DFT results

At the r2SCAN+rVV10 level, Mo2Pt2Se7Te (P3m1) (on the lattice of Zr2Pt2Se7Te) shows an average nearest-neighbour interatomic distance of 2.585 Å and an avg. NN distance at the Mo site (6 neighbors) of 2.614 Å. According to hybrid DFT (HSE06), GaIn2AlP3Sb (Pm, No. 6) (+1.6% (001) biaxial strain, out-of-plane dimension fixed) has an average nearest-neighbour interatomic distance of 2.469 Å, a minimum distance from P to its nearest neighbors of 2.384 Å and a maximum distance from P to its first-shell neighbors of 2.681 Å. According to DFT (PBEsol), a (101) film of CaGe3 (~13 Å thick, outermost Ge replaced by Si) has an average nearest-neighbour interatomic distance of 2.660 Å, a distance between the outermost atomic planes of 11.42 Å and a substituent–host nearest-neighbor distance in the film of 2.469 Å. According to DFT (PBEsol), Sc2Pd3ZnSi4 (P-4m2) (on the lattice of Y2Pd3ZnSi4) has an average nearest-neighbour interatomic distance of 2.527 Å and an avg. NN distance at the Sc site (16 neighbors) of 3.175 Å. According to DFT (PBEsol), the (100) facet of FeCuCa2O3Se (P4/nmm, No. 129) (d_slab = 3.8 Å) has an average nearest-neighbour interatomic distance of 2.090 Å, a film thickness (nucleus to nucleus) of 4.149 Å and a minimum distance between any two atoms of 1.860 Å. According to DFT (r2SCAN), the (110) surface of TiVMoCo (P4mm) (4.3 Å film) has an average nearest-neighbour interatomic distance of 2.316 Å, a film thickness (nucleus to nucleus) of 2.151 Å and a minimum distance between any two atoms of 2.258 Å. At the HSE06+D3 level, orthorhombic SiS2 (Ibam) (+3% uniaxial strain along [100], other dimensions held) shows an average nearest-neighbour interatomic distance of 2.126 Å, a minimum distance from Si to its nearest neighbors of 2.126 Å and a maximum distance from Si to its first-shell neighbors of 2.126 Å. According to DFT (r2SCAN), KCu4S3 (P4/mmm) (+2% biaxial strain in the (001) plane, other dimensions held) has an average nearest-neighbour interatomic distance of 2.463 Å, a minimum distance from Cu to its nearest neighbors of 2.306 Å and a maximum distance from Cu to its first-shell neighbors of 2.931 Å. According to DFT (r2SCAN), the (11-20) facet of InCuAgPd2 (R3m, No. 160) (d_slab = 4.3 Å) has an average nearest-neighbour interatomic distance of 2.620 Å, a film thickness (nucleus to nucleus) of 3.814 Å and a minimum distance between any two atoms of 2.376 Å. According to DFT (r2SCAN), Ga2Mg3O6 (R3m, No. 160) (same cell size and shape as Mg3In2O6) has an average nearest-neighbour interatomic distance of 2.037 Å and a d_avg (Ga site to first-shell neighbours) of 2.097 Å. According to DFT (r2SCAN), the (110) surface of Ni2CuAl (Pmmm) (8.2 Å film) has an average nearest-neighbour interatomic distance of 2.424 Å, a film thickness (nucleus to nucleus) of 6.444 Å and a minimum distance between any two atoms of 2.389 Å. At the DFT (r2SCAN) level, ZrIr6Al (P4/mmm) (+2% uniaxial strain along [001], other dimensions held) shows an average nearest-neighbour interatomic distance of 2.732 Å, a minimum distance from Ir to its nearest neighbors of 2.718 Å and a maximum distance from Ir to its first-shell neighbors of 2.830 Å. At the DFT (r2SCAN) level, Al3InN3Sb (Pm, No. 6) (same cell size and shape as InAl3N3As) shows an average nearest-neighbour interatomic distance of 1.974 Å and an avg. NN distance at the Sb site (4 neighbors) of 2.518 Å. According to DFT (PBEsol), a (110) film of ZnSr2Ba (thickness: approx. 8 Å, indexing: ordered cell, substitution: La for outermost Ba) has an average nearest-neighbour interatomic distance of 3.300 Å, a distance between the outermost atomic planes of 5.375 Å and a substituent–host nearest-neighbor distance in the film of 3.405 Å. At the DFT (r2SCAN) level, Al2TeSSe (Cc, No. 9) (same cell size and shape as Ga2TeSSe) shows an average nearest-neighbour interatomic distance of 2.375 Å and an avg. NN distance at the Al site (4 neighbors) of 2.450 Å.